Formula	Symmetry	Case	Functional	Seebeck coefficient at 300 K (doping 1e+18 per cm³) [μV/K]	Seebeck coefficient at 300 K (doping 1e+19 per cm³) [μV/K]	Seebeck coefficient at 300 K (doping 1e+20 per cm³) [μV/K]	Seebeck coefficient at 300 K (doping 1e+21 per cm³) [μV/K]
tetragonal CALYO	I4mm, tetragonal	holes	r2SCAN with spin–orbit coupling	600	401	204	53